First-principles data

52In2O3-48Ga2O3 glass (mol%) by r2SCAN+rVV10 (remark: a learned potential made the glass; this method failed its lab check; its conductivities tend to be low) -> Allen-Feldman thermal conductivity at 300 K 0.791 W/(m K), thermal diffusivity at 300 K 0.312 mm²/s